First-principles data

Compound	Method	Remark	Film's static dielectric constant along the surface normal
P4/nmm LaOBr(001) on Fm-3m CoSi2(110)	r2SCAN+rVV10	this method missed its lab check	11.1
Fe(100) with a LaOF(001) overlayer	r2SCAN+rVV10	this method missed its lab check	10.7
Pt(110) with a ScAlN₂(110) overlayer	r2SCAN+rVV10	this method missed its lab check	10.3